1. alpha-elemental tin, -2.4% biaxial strain in the (001) plane: MACE-MPA-0 (machine-learned potential) strain energy E_s 5.583 meV/atom, avg. in-plane stress (+ = tension) -1.051 GPa
2. B3 aluminium antimonide, +1% uniaxial strain along [110]: PBEsol+D3(BJ) strain energy E_s 0.719 meV/atom, uniaxial stress (tension positive) 0.789 GPa
3. GaSiO3 (P-31m), +0.75% shear strain between [0001] and [11-20]: PBEsol strain energy E_s 0.083 meV/atom, stress in shear 0.309 GPa
4. Pb4SnS3Se2 (I4/mmm), +2.4% biaxial strain in the (110) plane: PBEsol strain energy E_s 12.84 meV/atom, avg. in-plane stress (+ = tension) 3.082 GPa
5. CaAl2As2 (R-3m), +1.8% shear strain between [1-100] and [11-20]: PET-OMat-S (machine-learned potential) strain energy E_s 1.118 meV/atom, stress in shear 0.846 GPa
6. Si5C3 (I-42m), +1.5% uniaxial strain along [001]: PBEsol strain energy E_s 1.880 meV/atom, uniaxial stress (tension positive) 3.393 GPa
7. C2BiO3 (C2/m), -2.4% biaxial strain in the (100) plane: MACE-MPA-0+D3(BJ) (machine-learned potential) strain energy E_s 7.435 meV/atom, avg. in-plane stress (+ = tension) -3.622 GPa
8. FeCo3Zn4 (P4/mmm), -1.5% biaxial strain in the (001) plane: SevenNet-0 (machine-learned potential) strain energy E_s 3.511 meV/atom, avg. in-plane stress (+ = tension) -3.212 GPa
9. Rb3CuI2 (Immm), +0.5% biaxial strain in the (001) plane: PBEsol strain energy E_s 0.099 meV/atom, avg. in-plane stress (+ = tension) 0.085 GPa
10. Rb2SiH6 (Fm-3m), -3% biaxial strain in the (111) plane, other dimensions held: PBEsol strain energy E_s 6.285 meV/atom, avg. in-plane stress (+ = tension) -1.721 GPa
11. Ba2SeH2 (I4/mmm), +1% biaxial strain in the (100) plane, other dimensions held: PBEsol strain energy E_s 1.321 meV/atom, avg. in-plane stress (+ = tension) 0.896 GPa
12. bixbyite In2O3 (Ia-3), +0.75% biaxial strain in the (111) plane: r2SCAN strain energy E_s 1.014 meV/atom, avg. in-plane stress (+ = tension) 1.884 GPa
13. silicon monotelluride (Cmc21), -3% biaxial strain in the (010) plane, other dimensions held: rev-vdW-DF2 strain energy E_s 17.40 meV/atom, avg. in-plane stress (+ = tension) -3.497 GPa
14. HfSn4S4Se6 (P3m1), +2% biaxial strain in the (0001) plane, other dimensions held: LDA strain energy E_s 7.843 meV/atom, avg. in-plane stress (+ = tension) 2.841 GPa
15. Ba2CoB2O6 (R-3m), +2.4% biaxial strain in the (0001) plane: r2SCAN (remark: doubtful) strain energy E_s 12.54 meV/atom
16. HgPtCl6 (C2/m), +3% uniaxial strain along [001], other dimensions held: vdW-DF strain energy E_s 2.619 meV/atom, uniaxial stress (tension positive) 0.984 GPa